- tetragonal Sr4Ag3LiAs4 [I-42m]: HSE unit cell volume 585.2 Å³, number of formula units Z 2, volume per atom 24.38 Å³